Within r²SCAN, Zn4Ba3 (Cmcm) is found to have a CIE L* of 81, a CIE 1976 a* coordinate of 1, a b* coordinate in CIELAB colour space of 10 and a C*_ab of 10.